Computed values

Calculations on MnUSe3 (space group Cmcm) with r²SCAN shifted to the HSE06 gap yield a refractive index n along [100] at λ = 589 nm of 2.99, a refractive index n_b at 589 nm of 3.31 and a n_c(589 nm) of 3.68.
Calculations on Li4NpO5 (space group I4/m) with r²SCAN shifted to the HSE06 gap yield an ordinary-ray index of refraction at a wavelength of 589 nm of 2.04 and a n_c(589 nm) of 1.94.
With r²SCAN+U shifted to the HSE06 gap, we obtain for FeV(PO4)2F2 (space group P-1) a principal refractive index at 589 nm (44° from b) of 1.97, a principal refractive index at 589 nm (49° from b) of 2.42 and a refractive index at 589 nm in a direction 28° from the a axis of 2.73.
Calculations on Ba4PdTi2O10 (space group Cmce) with r²SCAN shifted to the HSE06 gap yield a refractive index n along [100] at λ = 589 nm of 2.15, a refractive index n_b at 589 nm of 2.26 and a n_c(589 nm) of 2.22.
Calculations on BaYSi4N7 (space group P6_3mc) with r²SCAN shifted to the HSE06 gap yield an ordinary-ray index of refraction at a wavelength of 589 nm of 2.19 and a n_c(589 nm) of 2.20.
With r²SCAN shifted to the HSE06 gap, we obtain for Na6WP4 (space group P6_3mc) an ordinary-ray index of refraction at a wavelength of 589 nm of 3.79 and a n_c(589 nm) of 4.74.
With r²SCAN shifted to the HSE06 gap, we obtain for Cs3Y(BO3)2 (space group P-3m1) an ordinary-ray index of refraction at a wavelength of 589 nm of 1.77 and a n_c(589 nm) of 1.71.
With r²SCAN shifted to the HSE06 gap, we obtain for RbKTl2O2 (space group Cm) a RI at 589 nm (10° from the c axis) of 2.31, a refractive index at 589 nm in a direction 27° from the a axis of 2.35 and a refractive index n_b at 589 nm of 2.37.
Calculations on C10H12BrNO3S (space group P21) with r²SCAN+rVV10 shifted to the HSE06 gap yield a refractive index n_b at 589 nm of 1.64, a refractive index at 589 nm in a direction 29° from the a axis of 1.73 and a RI at 589 nm (25° from the c axis) of 1.87.
With r²SCAN+rVV10 shifted to the HSE06 gap, we obtain for Bi2Sn2Se5 (space group P-3m1) an ordinary-ray index of refraction at a wavelength of 589 nm of 5.36 and a n_c(589 nm) of 6.21.
Calculations on AcScTeO6 (space group P312) with r²SCAN shifted to the HSE06 gap yield an ordinary-ray index of refraction at a wavelength of 589 nm of 1.90 and a n_c(589 nm) of 1.86.
Calculations on K3ZrS3 (space group C2/m) with r²SCAN+rVV10 shifted to the HSE06 gap yield a refractive index at 589 nm in a direction 15° from the a axis of 1.53, a refractive index n_b at 589 nm of 2.06 and a RI at 589 nm (27° from the c axis) of 2.37.
Calculations on Cs3NaTc2O8 (space group C2/m) with r²SCAN shifted to the HSE06 gap yield a refractive index at 589 nm for light polarized almost perpendicular to the bc plane of 1.50, a refractive index n_b at 589 nm of 1.65 and a RI at 589 nm (4° from the c axis) of 1.94.
With r²SCAN+rVV10 shifted to the HSE06 gap, we obtain for VS3 (space group P2_1/m) an index of refraction at 589 nm for light polarized perpendicular to the ab-plane of 3.27, a principal refractive index at 589 nm (8° from b) of 3.62 and a refractive index at 589 nm in a direction 7° from the a axis of 3.94.
With r²SCAN+rVV10 shifted to the HSE06 gap, we obtain for Rb2Na2BaSb2 (space group R-3m) an ordinary-ray index of refraction at a wavelength of 589 nm of 3.09 and a n_c(589 nm) of 2.85.
With r²SCAN+rVV10 shifted to the HSE06 gap, we obtain for C9H18N4O2 (space group P-1) a refractive index at 589 nm in a direction 14° from the a axis of 1.62, a principal refractive index at 589 nm (46° from b) of 1.63 and a RI at 589 nm (40° from the c axis) of 1.70.
Calculations on K2MgHF3 (space group Immm) with r²SCAN shifted to the HSE06 gap yield a refractive index n along [100] at λ = 589 nm of 1.47, a refractive index n_b at 589 nm of 1.46 and a n_c(589 nm) of 1.46.
With r²SCAN+rVV10 shifted to the HSE06 gap, we obtain for YAlSe3 (space group Pm) a refractive index at 589 nm in a direction 25° from the a axis of 2.49, a RI at 589 nm (29° from the c axis) of 2.63 and a refractive index n_b at 589 nm of 2.70.
Calculations on Mn3PdO8 (space group R-3m) with r²SCAN+U+rVV10 shifted to the HSE06 gap yield an ordinary-ray index of refraction at a wavelength of 589 nm of 2.92 and a n_c(589 nm) of 2.29.
With r²SCAN+rVV10 shifted to the HSE06 gap, we obtain for C7H6N6O6 (space group P-1) a principal refractive index at 589 nm (41° from b) of 1.64, a refractive index at 589 nm in a direction 45° from the a axis of 2.15 and a RI at 589 nm (24° from the c axis) of 2.65.
Calculations on Rb3PrAc2Se6 (space group C2/m) with r²SCAN+rVV10 shifted to the HSE06 gap yield a RI at 589 nm (33° from the c axis) of 2.23, a refractive index n_b at 589 nm of 2.37 and a refractive index at 589 nm in a direction 50° from the a axis of 2.37.
Calculations on CsAc(SeO4)2 (space group P-3) with r²SCAN shifted to the HSE06 gap yield an ordinary-ray index of refraction at a wavelength of 589 nm of 1.61 and a n_c(589 nm) of 1.64.
With r²SCAN shifted to the HSE06 gap, we obtain for Sm4Si2O7Se3 (space group I4_1/amd) an ordinary-ray index of refraction at a wavelength of 589 nm of 2.38 and a n_c(589 nm) of 2.37.
Calculations on C8H7BrO2Ru (space group P-1) with r²SCAN+rVV10 shifted to the HSE06 gap yield a principal refractive index at 589 nm (36° from b) of 1.84, a RI at 589 nm (29° from the c axis) of 1.89 and a refractive index at 589 nm in a direction 18° from the a axis of 2.03.
Calculations on K3PdIn3O8 (space group R-3m) with r²SCAN shifted to the HSE06 gap yield an ordinary-ray index of refraction at a wavelength of 589 nm of 2.10 and a n_c(589 nm) of 1.91.